Calculated properties

formula, symmetry, method, average interband ε₂ between 800 and 2500 nm
Ti₂Ga₃, "Fdd2, No. 43", r2SCAN meta-GGA, 31
CoRuSe2, P-4m2, r2SCAN+rVV10, 13